Computed values

DFT (r2SCAN) run on ordered Hf0.5Ti0.5CoSb (space group Pm) finished: energy above hull = 9 meV/atom, cohesive energy = 4.93 eV/atom, density = 9.29 g/cm³, formation energy with spin-orbit coupling = -0.665 eV/atom
HSE06 + spin-orbit coupling run on Al2Sr3O6 (space group I4/mmm), free carriers (electrons) finished: Seebeck coefficient at 600 K (doping 1e+18 per cm³) = -549 μV/K, Seebeck coefficient at 600 K (doping 1e+19 per cm³) = -354 μV/K, Seebeck coefficient at 600 K (doping 1e+20 per cm³) = -181 μV/K, Seebeck coefficient at 600 K (doping 1e+21 per cm³) = -71 μV/K
MN12-SX run on Na6CrFeSi2C2O14 (space group Pm), +1.5% shear strain between [010] and [100] (remark: not the ground state) finished: computed band gap = 4.21 eV
r2SCAN+rVV10 run on CdTbKTe3 (space group Cmcm) (remark: 4f moments left out) finished: magnetic moment = 0.00 μB/atom
hybrid DFT (HSE06) run on K4BaV2S8 (space group Ibam) finished: computed least direct gap = 2.53 eV, computed band gap with spin-orbit coupling = 2.50 eV
HSE06 + spin-orbit coupling run on ZrMgY2O6 (space group P21/c), free carriers (electrons) finished: Seebeck coefficient at 900 K (doping 1e+18 per cm³) = -705 μV/K, Seebeck coefficient at 900 K (doping 1e+19 per cm³) = -507 μV/K, Seebeck coefficient at 900 K (doping 1e+20 per cm³) = -312 μV/K, Seebeck coefficient at 900 K (doping 1e+21 per cm³) = -143 μV/K
r2SCAN+U run on ZrNiTeO6 (space group P-31c) finished: mean Bader charge (Ni) = 1.44 e, mean Bader charge (Zr) = 2.69 e, mean Bader charge (Te) = 3.41 e, mean Bader charge (O) = -1.26 e
DFT (r2SCAN) run on SnAlSc (space group Cmcm) finished: states at Fermi level with spin-orbit coupling = 0.38 per eV per atom
rev-vdW-DF2 run on SbAlCl6 (space group C2/m) (remark: doubtful) finished: electron effective mass = 3.27 m_e
DFT (r2SCAN) run on Al2InN3 (space group P-3m1), uniaxially strained by +2% along [1-100] finished: energy relative to the unstrained cell = 4.322 meV/atom, uniaxial stress, positive in tension = 7.112 GPa
r2SCAN shifted to the HSE06 gap run on MoKCsO4 (space group P21/m) finished: onset of direct absorption at 1 per μm = 6.25 eV, computed onset above band gap = 0.09 eV, onset of direct absorption at 10 per μm = 6.30 eV, direct absorption at 589 nm = 0.00 per μm, efficiency of an ideal solar cell 0.5 μm thick by direct absorption = 0.0 %
r2SCAN+U run on PtCoPr2O6 (space group P21/c) (remark: 4f levels left out) finished: computed band gap = 2.25 eV
DFT (r2SCAN) run on Bi3Au3Te5Se (space group Cm) (remark: doubtful: the cells may differ in a second way, such as a distortion that only some of them made, so their differences needn't come from the stated change) finished: shear modulus (Hill average) = 10.08 GPa, Young's modulus (Hill average) = 26.78 GPa
r2SCAN + spin-orbit coupling run on CrPtZn2 (space group Fm-3m) finished: magnetic anisotropy constant = -8.31 MJ/m³, magnetic anisotropy energy = -2.9 meV per magnetic atom
rev-vdW-DF2 run on In6S2Se2Te5 (space group C2/m) finished: formation energy = -0.36 eV/atom
HSE06 + spin-orbit coupling run on BaS3O9 (space group P21), free carriers (electrons) (remark: The electrons are so heavy that they may hop rather than move in bands, which the calculation assumes) finished: Seebeck coefficient at 300 K (doping 1e+18 per cm³) = -734 μV/K, Seebeck coefficient at 300 K (doping 1e+19 per cm³) = -535 μV/K, Seebeck coefficient at 300 K (doping 1e+20 per cm³) = -336 μV/K, Seebeck coefficient at 300 K (doping 1e+21 per cm³) = -134 μV/K
DFT (r2SCAN) run on Ti4AlGe6Si (space group Pmm2) finished: volume = 15.7 Å³/atom
r2SCAN+U run on GaScNiO4 (space group Imma) finished: mean on site force constant (Ni) = 195 N/m, mean on site force constant (Sc) = 278 N/m, mean on site force constant (Ga) = 315 N/m, mean on site force constant (O) = 218 N/m
hybrid DFT (HSE06) run on MoNa3F6 (space group P21/c) finished: sizes of the largest moments within atomic spheres (Mo) = 1.74 μB
r2SCAN+rVV10 run on C16H18CuO10 (space group P-1) finished: bulk modulus = 19 GPa
DFT (r2SCAN) run on Ga4Ir3RuY2 (space group P-4m2) finished: mean Bader basin volume (Y) = 15.4 Å³, mean Bader basin volume (Ru) = 19.6 Å³, mean Bader basin volume (Ir) = 25.1 Å³, mean Bader basin volume (Ga) = 13.7 Å³
r2SCAN+rVV10 shifted to the HSE06 gap run on ordered Cs2Rb0.5Na0.5Sb (space group P-6m2) finished: refractive index at 589 nm (across c) = 3.15, refractive index at 589 nm (along c) = 3.22
optPBE-vdW run on SnCuZr (space group P-6m2) finished: computed band gap = 0.00 eV
DFT (r2SCAN) run on CuLa3SiS7 (space group P63), (11-20) surface, La termination above LaS, from the bulk band edges finished: surface ionization energy = 4.09 eV